Calculations on monoclinic KDy2Cl7 (potassium dysprosium chloride) (space group P2_1/c) with HSE (remark: 4f levels left out) yield a calculated E_gap of 5.85 eV.
With TM, we obtain for monoclinic Co2PtAl4 intermetallic (space group C2/m) a calculated E_gap of 0.00 eV.
Calculations on Cd4SSeTe2 (space group I-42m) with vdW-DF3-opt2 yield a calculated E_gap of 0.31 eV.
Calculations on trigonal Y2In3Ga3N8 (yttrium indium gallium nitride) (space group P3m1) with HSE yield a calculated E_gap of 1.58 eV.
With HSE, we obtain for MgGe4V2O12 (space group P1) a calculated E_gap of 3.24 eV.
Calculations on trigonal Mn2Rb3GeBr9 (space group P-3m1) with HSE yield a calculated E_gap of 3.04 eV.
With HSE, we obtain for a (11-20)-oriented film of Rh2CoAl intermetallic (about 8 Å thick, with platinum in place of the outermost aluminum) a calculated E_gap of 0.00 eV.
Calculations on triclinic Rb3GePSe7 (space group P-1) with HSE yield a calculated E_gap of 2.50 eV.